TiZn₅Zr₂ (I4/mmm) by DFT-r2SCAN -> width of the energy range where the principal components of Re ε differ in sign 0.00 eV, average interband ε₂ between 800 and 2500 nm 34
Au₂In₂Y (Pmmn) by DFT-r2SCAN -> width of the energy range where the principal components of Re ε differ in sign 0.00 eV, average interband ε₂ between 800 and 2500 nm 35
Al₃Pt (Cmcm) by DFT-r2SCAN -> width of the energy range where the principal components of Re ε differ in sign 0.00 eV, average interband ε₂ between 800 and 2500 nm 31
La2RhPd3Si4 (P-4m2) by DFT-r2SCAN -> width of the energy range where the principal components of Re ε differ in sign 0.00 eV, average interband ε₂ between 800 and 2500 nm 33
Mg₃Zn₄ (P6₃/m) by DFT-r2SCAN -> width of the energy range where the principal components of Re ε differ in sign 0.00 eV, average interband ε₂ between 800 and 2500 nm 90
CaRh₂Zn₂ (P4/mbm) by DFT-r2SCAN -> width of the energy range where the principal components of Re ε differ in sign 0.00 eV, average interband ε₂ between 800 and 2500 nm 32
La₂Rh₇ (R3̄m) by DFT-r2SCAN -> width of the energy range where the principal components of Re ε differ in sign 0.00 eV, average interband ε₂ between 800 and 2500 nm 54
Mn₃Nb₂Zr (P4/mmm) by DFT-r2SCAN -> width of the energy range where the principal components of Re ε differ in sign 0.00 eV, average interband ε₂ between 800 and 2500 nm 39
CuNi₉V₂ (P4/mmm) by DFT-r2SCAN -> width of the energy range where the principal components of Re ε differ in sign 0.00 eV, average interband ε₂ between 800 and 2500 nm 70
Au₃P (gold(I) phosphide) (Pmmn) by DFT-r2SCAN -> width of the energy range where the principal components of Re ε differ in sign 0.00 eV, average interband ε₂ between 800 and 2500 nm 35
La8P3OSe4 (R-3m) by r2SCAN+rVV10 -> width of the energy range where the principal components of Re ε differ in sign 0.00 eV, average interband ε₂ between 800 and 2500 nm 11
AsNbZr (I4/mmm) by DFT-r2SCAN -> width of the energy range where the principal components of Re ε differ in sign 0.00 eV, average interband ε₂ between 800 and 2500 nm 34
Cu₆Mg₆Zn (P6/mmm) by DFT-r2SCAN -> width of the energy range where the principal components of Re ε differ in sign 0.00 eV, average interband ε₂ between 800 and 2500 nm 52
Pd₃ScY₂ (P3̄m1) by DFT-r2SCAN -> width of the energy range where the principal components of Re ε differ in sign 0.00 eV, average interband ε₂ between 800 and 2500 nm 9.9
LuPt₂Th (Amm2) by DFT-r2SCAN -> width of the energy range where the principal components of Re ε differ in sign 0.00 eV, average interband ε₂ between 800 and 2500 nm 35
CaY2Al9 (R-3m) by DFT-r2SCAN -> width of the energy range where the principal components of Re ε differ in sign 0.00 eV, average interband ε₂ between 800 and 2500 nm 64